MgLa4Cu intermetallic [P4/mmm, #123]
functional: DFT-r2SCAN
unit cell volume: 185.7 Å³
number of atoms in the cell: 6
volume per atom: 30.95 Å³

HgMgS2 [P3m1]
functional: DFT-PBE
volume of the unit cell: 100.0 Å³
number of formula units Z: 1

TaNiZn intermetallic [Pmma, #51]
functional: DFT-r2SCAN
unit cell volume: 83.28 Å³
number of formula units Z: 2

Ti2TaPb [P4/mmm]
functional: TM
cell volume: 73.79 Å³
number of atoms in the cell: 4

CdNi2F9 (cadmium nickel fluoride) [P3, #143]
functional: r2SCAN+U
cell volume V (Z = 1): 145.4 Å³

CuPN2 [I-42d, #122]
functional: DFT-r2SCAN
unit cell volume: 153.3 Å³
number of formula units Z: 4

BiSbSe4 [C2/m]
functional: r2SCAN+rVV10
cell volume (Z = 4): 713.3 Å³

(NO2)NbF6 [Cmmm, #65]
functional: r2SCAN+rVV10
unit-cell volume (Z = 2): 259.6 Å³

BaRhAgIn2 intermetallic [I4mm, #107]
functional: DFT-PBE
volume of the unit cell: 263.1 Å³
number of formula units Z: 2
volume per atom: 26.31 Å³

YInAlGaO6 [R3, #146]
functional: MACE-MPA-0 (machine-learned potential)
unit-cell volume (hexagonal axes, 30 atoms): 333.6 Å³

K5PS [P4/mmm]
functional: DFT-PBEsol
unit cell volume (7 atoms): 220.5 Å³

HfPtGa5 [P4/mmm]
functional: DFT-r2SCAN
unit cell volume (7 atoms): 120.4 Å³

alpha-ThSi2-type lanthanum disilicide
functional: r2SCAN+rVV10
unit cell volume: 259.8 Å³
number of atoms in the cell: 12
volume per atom: 21.65 Å³

Hf2ZrGeO8 [I-42m, #121]
functional: DFT-PBEsol
unit-cell volume (Z = 2): 257.0 Å³
volume per atom: 10.71 Å³

yttrium borate (YBO3) [R-3c, #167]
functional: DFT-PBEsol
unit-cell volume (hexagonal axes): 352.2 Å³
number of atoms in the cell: 30

Ho2TeSe2 [Immm, #71]
functional: r2SCAN+rVV10
unit-cell volume: 308.6 Å³
number of formula units Z: 2
volume per atom: 30.86 Å³

Fe6O [P-31m]
functional: DFT-PBEsol
unit cell volume: 74.34 Å³
number of formula units Z: 1

Tm4S3 [R-3m]
functional: DFT-r2SCAN
unit cell volume (hexagonal axes): 456.8 Å³
number of atoms in the cell: 21

nickelphosphide (trinickel phosphide)
functional: MS2
volume of the conventional unit cell (Z = 8): 337.3 Å³

ordered GeS0.25Se0.75 [Pm, #6]
functional: rev-vdW-DF2
unit cell volume (8 atoms): 183.6 Å³

lithium metavanadate (LiVO3) [Pnma, #62]
functional: r2SCAN+rVV10
unit-cell volume: 263.8 Å³
number of atoms in the cell: 20
volume per atom: 13.19 Å³

lithium zirconate (Li2ZrO3) [Fddd, #70]
functional: PBE0
unit cell volume (96 atoms): 1001 Å³
volume per atom: 10.43 Å³

AlRuNi2C (aluminum ruthenium nickel carbide) [P4/mmm, #123]
functional: DFT-r2SCAN
unit cell volume (Z = 1): 56.01 Å³

VRuIr2O8 (vanadium ruthenium iridium oxide) [Immm, #71]
functional: SevenNet-0 (machine-learned potential)
volume of the unit cell: 260.0 Å³
number of atoms in the cell: 24